Task: estimate the PBEsol result for a (0001) slab of Ti6Al2O (about 9 Å thick (on the ordered crystal's own axes), with Zr for the outermost Ti) (remark: doubtful).
Answer: density of states within about 0.2 eV of the Fermi energy 1.092 states/eV per atom and largest local magnetic moment (spin contribution) 0.258 Bohr magnetons

Q: What does LDA give for CoSe2 in C2/m?
A: The density of states within about 0.2 eV of the Fermi energy is 0.367 states/eV per atom.